Calculated properties

* orthorhombic ytterbium nickel silicide YbNiSi2 in No. 63: r2SCAN meta-GGA ytterbium phonon band centre 99 cm^-1, nickel phonon band centre 209 cm^-1, silicon phonon band centre 289 cm^-1
* rhombohedral Bi2Ge3Te6 in No. 160: r2SCAN+rVV10 mean phonon frequency 95 cm^-1, Debye temperature from the mean lattice vibrational frequency 183 K, maximum phonon gap 0 cm^-1, zero-point energy 17.7 meV/atom, specific isochoric heat capacity cv at T = 298 K 0.192 J/(g K)
* Ba4SrS5 in Immm: r2SCAN+rVV10 barium phonon band centre 92 cm^-1, strontium phonon band centre 108 cm^-1, sulfur phonon band centre 181 cm^-1
* KScS2 in R-3m: r2SCAN meta-GGA potassium phonon band centre 133 cm^-1, scandium phonon band centre 203 cm^-1, sulfur phonon band centre 227 cm^-1
* monoclinic lithium chromium pyrophosphate in No. 4: r2SCAN+U lithium phonon band centre 358 cm^-1, chromium phonon band centre 318 cm^-1, phosphorus phonon band centre 648 cm^-1, oxygen phonon band centre 537 cm^-1
* monoclinic magnesium mercury selenide MgHgSe2 in No. 8: r2SCAN+rVV10 magnesium phonon band centre 248 cm^-1, mercury phonon band centre 58 cm^-1, selenium phonon band centre 140 cm^-1
* orthorhombic Ag2CdSiSe2S2 in No. 42: r2SCAN meta-GGA silver phonon band centre 69 cm^-1, cadmium phonon band centre 91 cm^-1, silicon phonon band centre 363 cm^-1, selenium phonon band centre 151 cm^-1, sulfur phonon band centre 255 cm^-1
* tetragonal SrAlGeF in No. 129: r2SCAN meta-GGA mean phonon frequency 196 cm^-1, Debye temperature from the mean lattice vibrational frequency 376 K, maximum phonon gap 17 cm^-1, zero-point energy 36.4 meV/atom, specific isochoric heat capacity cv at T = 298 K 0.444 J/(g K)
* monoclinic barium metaniobate in No. 12: r2SCAN meta-GGA barium phonon band centre 91 cm^-1, niobium phonon band centre 256 cm^-1, oxygen phonon band centre 424 cm^-1
* LiTl2CuSe4 in I-4: r2SCAN+rVV10 mean phonon frequency 146 cm^-1, Debye temperature from the mean lattice vibrational frequency 280 K, maximum phonon gap 147 cm^-1, zero-point energy 27.2 meV/atom, specific isochoric heat capacity cv at T = 298 K 0.237 J/(g K)
* orthorhombic silver indium zirconium sulfide AgInZrS4 in No. 74: r2SCAN meta-GGA silver phonon band centre 79 cm^-1, indium phonon band centre 106 cm^-1, zirconium phonon band centre 135 cm^-1, sulfur phonon band centre 238 cm^-1
* monoclinic barium strontium iridium oxide Ba3SrIr2O9 in No. 15: r2SCAN meta-GGA barium phonon band centre 79 cm^-1, strontium phonon band centre 178 cm^-1, iridium phonon band centre 199 cm^-1, oxygen phonon band centre 374 cm^-1